Simulation summary

Compound, Space group, Functional, Result, observed
SrB4S7, Pmn21, r2SCAN, refractive index for light polarized along the a axis 2.432; nb 2.417; refractive index nc (E ∥ c) 2.453, -
MgBeS2, "I-42d, no. 122", r2SCAN, ordinary index of refraction no (E ⊥ c) 2.089; refractive index nc (E ∥ c) 2.086, -
MoO2Br2, "Cc, no. 9", r2SCAN and r2SCAN+rVV10, "nb 2.172; RI for light linearly polarised in the direction θ = 13° (from z), φ = 180° (from x) 2.306; RI for light linearly polarised in the direction θ = 77° (from z), φ = 0° (from x) 2.436", -
CuAl5Te8, "C2, no. 5", r2SCAN, "RI for light linearly polarised in the direction θ = 11° (from z), φ = 0° (from x) 2.771; RI for light linearly polarised in the direction θ = 79° (from z), φ = 180° (from x) 2.783; nb 2.787", -
Ag3NbSe2S2, "Cmm2, no. 35", r2SCAN and r2SCAN+rVV10, refractive index for light polarized along the a axis 2.272; nb 2.295; refractive index nc (E ∥ c) 2.269, -
RbBeF3, "P212121, no. 19", r2SCAN, refractive index for light polarized along the a axis 1.361; nb 1.359; refractive index nc (E ∥ c) 1.356, RbBeF3 (phase not stated): refractive index 1.338 (at 589 nm)
K2Se3, "Cmc21, no. 36", r2SCAN and r2SCAN+rVV10, refractive index for light polarized along the a axis 2.796; nb 1.879; refractive index nc (E ∥ c) 2.438, -
Ba6AsP3, "R3, no. 146", r2SCAN and r2SCAN+rVV10, ordinary index of refraction no (E ⊥ c) 2.522; refractive index nc (E ∥ c) 2.690, -
CuH10C10P2O2I, "C2, no. 5", r2SCAN, "RI for light linearly polarised in the direction θ = 24° (from z), φ = 0° (from x) 1.717; nb 1.907; RI for light linearly polarised in the direction θ = 66° (from z), φ = 180° (from x) 1.997", -
La2ZnTi3O10, "I-4m2, no. 119", r2SCAN, ordinary index of refraction no (E ⊥ c) 2.322; refractive index nc (E ∥ c) 2.248, -
Ba2ZnGe2O7, P-421m, r2SCAN, ordinary index of refraction no (E ⊥ c) 1.768; refractive index nc (E ∥ c) 1.777, "refractive index 1.752 (at 589 nm, middle principal value), refractive index 1.764 (at 589 nm, greatest principal value)"
GeNF, "Cmc21, no. 36", r2SCAN, refractive index for light polarized along the a axis 1.933; nb 1.650; refractive index nc (E ∥ c) 1.914, -
CaGa2O4, "Pna21, no. 33", r2SCAN, refractive index for light polarized along the a axis 1.824; nb 1.787; refractive index nc (E ∥ c) 1.830, "CaGa2O4 (phase not stated): refractive index 1.778 (at 589 nm, greatest principal value), refractive index 1.751 (at 589 nm, least principal value)"
CaAlAsO, "P63mc, no. 186", r2SCAN, ordinary index of refraction no (E ⊥ c) 2.527; refractive index nc (E ∥ c) 2.148, -
CdZnS2, I-42d, r2SCAN, ordinary index of refraction no (E ⊥ c) 2.350; refractive index nc (E ∥ c) 2.331, -
Cu3VTeS3, R3m, r2SCAN, ordinary index of refraction no (E ⊥ c) 2.769; refractive index nc (E ∥ c) 2.825, -